DFT results

r2SCAN gives monoclinic HfSc5N4 (space group C2/m) a bulk modulus B0 of 154 GPa.

r2SCAN gives orthorhombic Zn5VTi6 (space group Cmmm) a Ti 3d orbital occupancy per atom of 3.1, an occupied Ti 3d band center relative to the Fermi level of -1.41 eV, a V 3d orbital occupancy per atom of 4.0, an occupied V 3d band center relative to the Fermi level of -1.55 eV, a Zn 3d orbital occupancy per atom of 9.9 and an occupied Zn 3d band center relative to the Fermi level of -7.23 eV.

PET-MAD-S 1.6 (machine-learned potential) gives trigonal Al3Ga3P2Sb4 (space group P3m1) a frequency of the lowest Γ-point optical mode (negative values denote imaginary frequencies) of 33.86 cm-1.

r²SCAN+rVV10 predicts that BiScTe3 (space group R3m) has a K/μ of 1.54, a P-wave velocity VP of 2.99 km s⁻¹, a speed of sound (transverse waves) of 1.76 km s⁻¹, an average acoustic velocity of 1.95 km s⁻¹, a Debye characteristic temperature of 183 K and a minimum lattice thermal conductivity κ_min of 0.36 W/mK.

r²SCAN+rVV10 gives Fm-3m Pd(100) on F-43m ZnTe(100) a minimum interfacial distance of 2.48 Å and a dipole potential step across the interface of -0.645 eV.

r2SCAN predicts that monoclinic PuTh2S3 (space group C2/m) has a V/N of 23.1 Å^3/atom.

r2SCAN gives tetragonal Cu2SrSb2 (space group I4/mmm) a dNN(Cu–Sb) of 2.62 Å and a dNN(Sr–Sb) of 3.51 Å.

r2SCAN gives ZrSiSe (space group P4/nmm) a main component Vzz of the EFG tensor at Se of -1.78 ×10²¹ V/m² and a selenium electric field gradient (EFG) asymmetry parameter of 0.00.

r²SCAN+rVV10 predicts that Ni2Si(001) [Pnma] covered by TiTe2(0001) [P-3m1] has a work per unit area to separate the interface into two free surfaces of 1.12 J/m², a minimum interfacial distance of 2.44 Å and a contact potential difference Φ(TiTe2) − Φ(Ni2Si) of 0.205 eV.

r²SCAN+D3(BJ) gives trigonal MoHfTaS6 (space group P3m1) a V/N of 19.6 Å^3/atom.

r2SCAN predicts that tetragonal NiAgCo2 (space group P4/mmm) has a total magnetic moment per atom of 1.13 Bohr magnetons per atom.

PET-OMat-S (machine-learned potential) predicts that Ti2Al (space group Cmcm) has a V/N of 16.6 Å^3/atom.

r²SCAN+rVV10 gives hexagonal ZrSe2 (space group P63mc) (temperature: 300 K) an isochoric volumetric heat capacity of 1.52 MJ/(m³ K).

r2SCAN predicts that ScPd in contact with AlGaN2(10-10) has an interfacial energy of -1.13 J/m².

PET-OMAD-S (machine-learned potential) gives monoclinic RuWN (space group P2/m) a frequency of the lowest Γ-point optical mode (negative values denote imaginary frequencies) of 125.6 cm-1.

r2SCAN gives tetragonal AuRuZr2 (space group P4/mmm) a Re εr at 633 nm wavelength of -2.4 and an imaginary part of the relative permittivity at 633 nm of 16.